First-principles data

GGA-PBEsol gives strontium tungsten oxide (space group P2/c) a minimum first-shell distance around O of 1.791 Å and a maximum first-shell O–neighbour separation r_max of 1.931 Å.